## Y3Sc3InN7 (R3m)
DFT-LDA results
unit cell volume (hexagonal axes, 42 atoms): 523.0 Å³

## KPb₂BiSe₂S₂ (C2/m)
r²SCAN+rVV10 results
unit cell volume: 451.5 Å³
number of atoms in the cell: 16
volume per atom: 28.22 Å³